First-principles data

compound; space group; case; theory; remark; room-temperature resistivity [μΩ cm]
Ta5Mo4Mn; P4/mmm, #123; -; r²SCAN; -; 5.5
WRh3; P6_3/mmc, #194; -; r²SCAN; -; 22.0
TaNiSi; F-43m, #216; biaxial ε_∥ = +1%, (001) plane; r²SCAN; doubtful; 71.9
Y4CN; Imma, #74; -; r²SCAN; -; 54.0
W4GaGeC2; P-6m2, #187; using the V4GaGeC2 cell parameters; PBEsol; -; 25.7
LaRh; Cmcm; -; r²SCAN; -; 29.0
Ca2VIr3; P6_3/mmc, #194; -; r²SCAN; -; 36.0
TiAuZn2; Fm-3m, #225; -; r²SCAN; -; 58.7
Sr4ZnIn; P4/mmm, #123; -; r²SCAN; -; 44.0
Pt2Sn3; P6_3/mmc, #194; -; r²SCAN; -; 15.0
TiGeSb; P4/nmm, #129; -; PBEsol + SOC; -; 22.0
InAl3; Cmmm; -; r²SCAN; -; 5.1
LaCuSb; P63/mmc; -; PBEsol; -; 85.5
Y2AgSn; Fm-3m; -; PBEsol; -; 85.9
ScTe2; Immm, #71; -; r²SCAN; -; 41.0
VWAl; Cmcm; -; PBEsol; -; 15.2
WTaNbAl9; Fmm2, #42; -; r²SCAN; -; 50.3
C15b MgCu4Sn; -; -; PBEsol + SOC; -; 9.3
ScZrP; P4/nmm, #129; using the ScTiP cell parameters; PBEsol; -; 34.8
LaNb2Al4; I4/mmm; -; PBEsol; -; 65.0
Sc3PtZn2; P-3m1, #164; -; r²SCAN; -; 41.0
Ba3Al2Ge2; Immm, #71; -; r²SCAN; -; 100.0